First-principles data

[r2SCAN+rVV10] monoclinic Fr2ThPo3 (C2/m): field gradient Vzz (Th) = -2.86 ×10²¹ V/m², field gradient's asymmetry (Th) = 0.34, quadrupole coupling size (Th) = 215 MHz, highest NQR line (Th) = 63.3 MHz
[r2SCAN+rVV10] triclinic C30H20Cd3N14S12 (P-1): elastic constant (C44) = 8.1 GPa, elastic constant (C55) = 5.1 GPa, elastic constant (C66) = 9.3 GPa, elastic constant (C14) = -1.5 GPa, elastic constant (C15) = 0.6 GPa, elastic constant (C16) = -0.4 GPa
[r2SCAN meta-GGA] monoclinic Th4P3N2 (C2/m): resistivity times mean free path along worst axis = 90.4 ×10⁻¹⁶ Ω m²
[r2SCAN + SOC] orthorhombic Cu2SnO3 (Imm2), mobile electrons (remark: The undoped crystal's own electrons and holes change the coefficient by 10 μV/K or more up to 10²¹ per cm³ at 300 K, up to 10²¹ at 600 K and up to 10²¹ at 900 K, and the second set's often at heavier doping and lower temperature too. Those values hang on the overlap, and on giving electrons and holes the same relaxation time. r2SCAN can close a real gap. HSE06 gives these bands no gap): highest power factor over relaxation time (300 K) = 5.8 ×10¹⁰ W/(m K² s), highest power factor over relaxation time (600 K) = 11 ×10¹⁰ W/(m K² s), highest power factor over relaxation time (900 K) = 13 ×10¹⁰ W/(m K² s)
[r2SCAN + SOC] orthorhombic SrGa2B2O7 (Cmcm), p-type carriers (remark: The holes are so heavy that they may hop rather than move in bands, which the calculation assumes): Seebeck coefficient at 300 K (doping 1e+18 per cm³) = 759 μV/K, Seebeck coefficient at 300 K (doping 1e+19 per cm³) = 561 μV/K, Seebeck coefficient at 300 K (doping 1e+20 per cm³) = 364 μV/K, Seebeck coefficient at 300 K (doping 1e+21 per cm³) = 177 μV/K
[r2SCAN meta-GGA] YMgNiZn (F-43m): elastic constant (C11) = 115 GPa, elastic constant (C12) = 55.9 GPa, elastic constant (C44) = 37.7 GPa
[r2SCAN with HSE06 band edges] triclinic CuZn3InS5 (P1), Zn(In) center, at (0.5, 0.06, 0.8), Wyckoff 1a: transition level above valence band (0/-1) = 0.14 eV, transition level below conduction band (0/-1) = 2.04 eV
[HSE03] rock-salt zinc(II) selenide, (001)-plane biaxial strain: +2%: calculated band gap = 0.00 eV; vs experimental value: unstrained ZnSe (phase not stated): band gap 2.8 eV (77 K)
[SevenNet-0 (machine-learned potential)] monoclinic Ba3CoO6 (C2/m): lowest optical phonon at the zone centre (negative if imaginary) = 66.00 cm⁻¹
[r2SCAN+U+rVV10] monoclinic MnAl2I2Cl6 (C2/m): distance to the next valence band of its spin = 0.11 eV
[r2SCAN+rVV10 shifted to the HSE06 gap] monoclinic Rb2Sn2SeS2 (C2/m): calculated onset above band gap = 0.23 eV, onset of direct absorption at 10 per μm = 1.82 eV, direct absorption at 589 nm = 18 per μm, efficiency of an ideal solar cell 0.5 μm thick by direct absorption = 23.0 %
[Boltzmann equation in r2SCAN+rVV10] monoclinic Cd2Zn2Te3Se (C2): share of the lattice thermal conductivity that is tunnelling between modes in r2SCAN with dispersion forces at 300 K = 1.81 %, ratio of the best direction's lattice thermal conductivity to the worst's at 300 K by the Boltzmann equation in r2SCAN = 1.07, lattice thermal conductivity in its worst direction at 300 K by the Boltzmann equation in r2SCAN = 4.46 W/(m K), mean width of the phonons, as a share of their frequency, in r2SCAN with dispersion forces at 300 K = 1.6 %, mean lattice thermal conductivity at 300 K by the Boltzmann equation in r2SCAN = 4.62 W/(m K)
[r2SCAN+rVV10] monoclinic Sc3Te2Se2 (C2/m): shear modulus = 35.0 GPa, Young's modulus = 85.7 GPa, Poisson ratio = 0.22, density = 5.08 g/cm³, hydrostatic bulk modulus = 51.5 GPa, universal anisotropy index = 0.44
[SevenNet-0 (machine-learned potential)] monoclinic VTi3Si2Ge2 (Pm): shear modulus (Hill average) = 46.48 GPa, Young's modulus (Hill average) = 124.5 GPa, Poisson's ratio (Hill average) = 0.339, longitudinal speed of sound in a polycrystal = 5.910 km/s, transverse speed of sound in a polycrystal = 2.914 km/s, elastic Debye temperature = 394.8 K
[r2SCAN meta-GGA] rhombohedral diboron trisulfide (R3): density = 0.74 g/cm³, energy above competing phases = 29 meV/atom, cohesive energy = 4.72 eV/atom; vs experimental value: B2S3 (monoclinic, P21/c): density 1.93 g/cm³; B2S3 (phase not stated): cohesive energy 4.4 eV per atom (heats of formation)
[HSE06 hybrid DFT] C10H8N2S2 (P21/c): calculated least direct gap = 3.84 eV, calculated band gap with spin-orbit coupling = 3.61 eV